| formula | space group | functional | result |
|---|---|---|---|
| AuInSc | P63/mmc | r2SCAN | field gradient Vzz (Sc) 1.03 ×10²¹ V/m²; field gradient's asymmetry (Sc) 0.00; quadrupole coupling size (Sc) 5.46 MHz; highest NQR line (Sc) 1.17 MHz; field gradient Vzz (In) 3.57 ×10²¹ V/m²; field gradient's asymmetry (In) 0.00 |
| NaSr3Br7 | Cmcm | r2SCAN+rVV10 | field gradient Vzz (Na) 0.78 ×10²¹ V/m²; field gradient's asymmetry (Na) 0.87; quadrupole coupling size (Na) 1.97 MHz; highest NQR line (Na) 1.10 MHz |